Calculated properties

r2SCAN meta-GGA run on TiNb3S6 (P6322, hexagonal), (10-10) facet, terminated by a half-occupied layer of Nb2S4 over TiNb2S4 finished: surface energy = 1.59 J/m²
revPBE0 run on spinel GeCu2O4, Cr substitutional on Cu, 1 out of 8 (remark: doubtful: the cell isn't fully relaxed) finished: calculated widest gap near the Fermi level = 1.021 eV, calculated gap between filled and empty levels = 1.021 eV, net spin moment of the cell = 3 μB, largest spin moment on one atom = 2.618 μB
r2SCAN+rVV10 run on C8H8Br2 (P21/c, monoclinic) finished: elastic constant (C44) = 15.8 GPa, elastic constant (C55) = 6.6 GPa, elastic constant (C66) = 8.8 GPa, elastic constant (C15) = 2.7 GPa, elastic constant (C25) = -2.0 GPa, elastic constant (C35) = -1.2 GPa
r2SCAN meta-GGA run on MnPd6Ge (P4/mmm, tetragonal) finished: absorption of a small sphere in water (400 to 700 nm) = 13 μm²/μm³, absorption of a small sphere in water (700 to 1350 nm) = 4.7 μm²/μm³
r2SCAN meta-GGA run on BaRh2(SeO3)4 (P2/c) finished: distance to the next valence band = 0.00 eV
r2SCAN shifted to the HSE06 gap run on Bi2CuO3(SO4) (C2/c) finished: onset of direct absorption at 1 per μm = 3.94 eV, calculated onset above band gap = 0.02 eV, onset of direct absorption at 10 per μm = 3.98 eV, direct absorption at 589 nm = 0.00 per μm, efficiency of an ideal solar cell 0.5 μm thick by direct absorption = 0.1 %
r2SCAN+rVV10 with HSE06 band edges run on antiperovskite Sr3SnO (Pm-3m), La on Sr's site, in the growth that favours it most finished: formation energy with Fermi level in mid gap = 0.03 eV
DFT-LDA run on Ga5AlP2As4 (R3, rhombohedral) finished: hole mass (harmonic mean over directions) = 0.179 m_e
r2SCAN+rVV10 with HSE06 band edges run on Sr2ZnN2(110)/Na3AgO2(011) junction, coincidence cell 2 finished: valence offset (film less substrate) = 0.591 eV, conduction offset (film less substrate) = -0.0830 eV
r2SCAN+rVV10 and r2SCAN run on KLaGeS4 (P21, monoclinic) finished: strongest Raman line = 371 cm-1, strongest Raman line percent of area = 27, strongest Raman line efficiency = 540 ×10⁻⁹ per cm per sr, total Raman efficiency = 2000 ×10⁻⁹ per cm per sr, mean electronic permittivity = 4.54
PET-OMat-S (machine-learned potential) run on Ga2B2NP3 (P3m1, trigonal) finished: volume = 14.3 Å³ per atom
r2SCAN+rVV10 run on ThRhSb (F-43m) finished: mean Bader charge (Th) = 1.76 e, mean Bader charge (Rh) = -1.13 e, mean Bader charge (Sb) = -0.63 e
MS-B86bl run on HfCr2N (Cmmm) finished: density of states within about 0.4 eV of the Fermi level = 0.875 states/eV per atom
r2SCAN with HSE06 band edges run on Ba6SnNb4O18 (R-3m, rhombohedral), H interstitial, in the growth environment that most promotes this defect finished: formation energy with Fermi level at valence band top (charge +1) = -2.34 eV, formation energy with Fermi level at valence band top (charge 0) = 1.65 eV, formation energy with Fermi level at valence band top (charge -1) = 6.26 eV
PBEsol+SOC run on CsLuRuH6 (F-43m, cubic) finished: hole mass (harmonic mean over directions) = 3.625 m_e
r2SCAN+rVV10 run on SrO(100) grown on As2Te3(201) finished: work of separation = 0.324 J/m², shortest distance across = 2.80 Å, interface dipole = -0.808 eV